Formula  Space group  Functional  Remark  Result
tetragonal KRu₂Sb₂  I4/mmm, tetragonal  r2SCAN+rVV10  -  cell volume V (10 atoms) 240.8 Å³
La6Zr3O2  I4/mmm  MACE-MPA-0 (machine-learned potential)  -  cell volume V 645.0 Å³; number of formula units Z 2
tetragonal NaScSe₂  I4̄2d, tetragonal  PET-OMat-S+D3(BJ) (machine-learned potential)  doubtful: it relaxed to a cell whose proportions differ from the given one's by over 8%  cell volume V (16 atoms) 431.4 Å³
rhombohedral BeS₄Zn₃  R3m, rhombohedral  r2SCANh  -  cell volume V (hexagonal axes) 439.2 Å³; number of atoms in the cell 24
hexagonal C₂SiW  P6₃mc, hexagonal  PW91  -  cell volume V (8 atoms) 94.60 Å³; volume per atom 11.83 Å³
IrCuAl4  Cmmm  DFT (PBEsol)  -  cell volume V 198.6 Å³; number of atoms in the cell 12; volume per atom 16.55 Å³
Nb2Pt3  I4/mmm  HSE06 hybrid DFT  -  cell volume V (Z = 2) 164.1 Å³
trigonal C₂MoTa₂Zr  P3m1, trigonal  r2SCAN meta-GGA  -  cell volume V (6 atoms) 84.83 Å³
orthorhombic CoGa₃Sc₄  Pmm2, orthorhombic  DFT (PBEsol)  -  cell volume V 144.4 Å³; number of formula units Z 1; volume per atom 18.05 Å³
TiTaSe4  Cm  r2SCAN+rVV10  -  cell volume V 269.0 Å³; number of formula units Z 2
Mn3O2(SO4)2  P21/c  r2SCAN meta-GGA  -  cell volume V 360.9 Å³; number of atoms in the cell 30
monoclinic Mo₂TaW₃  Cm, monoclinic  EAM (force field)  -  cell volume V (Z = 2) 193.8 Å³
tetragonal CaCoGe₂Ni  P4₂/mmc, tetragonal  r2SCAN meta-GGA  -  cell volume V 163.3 Å³; number of atoms in the cell 10; volume per atom 16.33 Å³
CdGdPd2  Fm-3m  DFT (PBEsol)  -  cell volume V 302.2 Å³; number of atoms in the cell 16
BN  F-43m  HSEsol  -  cell volume V 46.08 Å³; number of formula units Z 4
tetragonal GaV₂  I4/mmm, tetragonal  OFR2  -  cell volume V (6 atoms) 80.98 Å³